DFT results

Within r2SCAN + SOC, electrons in AgMg2GaS4 in I-42m is found to have a maximum PF/τ at 300 K of 2.0 ×10¹⁰ W/(m K² s), a maximum PF/τ at 600 K of 5.5 ×10¹⁰ W/(m K² s) and a maximum PF/τ at 900 K of 9.7 ×10¹⁰ W/(m K² s).